Simulation summary

Q: What does GGA-PBEsol give for tetragonal TaRh$_{2}$Al (space group #123)?
A: The elastic constant C13 is 172.6 GPa, the elastic constant C33 is 363.7 GPa, the elastic constant C44 is 137.0 GPa, the Poisson's ratio (Hill average) is 0.287, the longitudinal speed of sound in a polycrystal is 5.718 km/s and the transverse speed of sound in a polycrystal is 3.125 km/s.

Q: What does GGA-PBEsol give for tetragonal Li$_{5}$PTe (space group #123)?
A: The elastic constant C13 is 23.13 GPa, the elastic constant C33 is 62.22 GPa, the elastic constant C44 is 44.67 GPa, the Poisson's ratio (Hill average) is 0.173, the longitudinal speed of sound in a polycrystal is 5.242 km/s and the transverse speed of sound in a polycrystal is 3.296 km/s.